Calculated properties

r²SCAN run on rhombohedral Y₂CoSiI₂ (R3m, No. 160) finished: cell volume V (hexagonal axes, Z = 3) = 501.3 Å³
MACE-MPA-0 (machine-learned potential) run on In2GaYTe6 (P-6m2) finished: unit-cell volume (10 atoms) = 356.7 Å³, volume per atom = 35.67 Å³
r²SCAN run on tetragonal Ag₂ZnPbTe₄ (I4̄, No. 82) finished: cell volume V = 528.2 Å³, number of atoms in the cell = 16
MACE-MPA-0 (machine-learned potential) run on orthorhombic AuCu (Amm2, No. 38) finished: volume of the unit cell = 64.38 Å³, number of formula units Z = 2, volume per atom = 16.09 Å³
r²SCAN run on tetragonal NbCuSi (I4/mmm, No. 139) finished: volume of the conventional unit cell = 167.4 Å³, number of formula units Z = 4
GGA-PBEsol run on rhombohedral AlIn₃Sb₃N (R3m, No. 160) finished: unit cell volume (hexagonal axes, 24 atoms) = 661.0 Å³
GGA-PBE run on rhombohedral InGa₂AlAs₄ (R3m, No. 160) finished: cell volume (hexagonal axes, 24 atoms) = 603.3 Å³
r²SCAN run on tetragonal Ti₂FePdBi₂ (I4̄2d, No. 122) finished: cell volume = 478.8 Å³, number of atoms in the cell = 24, volume per atom = 19.95 Å³